DFT results

Ba5Zn3Ga2Pb (space group P-6m2) by r2SCAN meta-GGA → shear modulus G 17 GPa, tensile modulus 43 GPa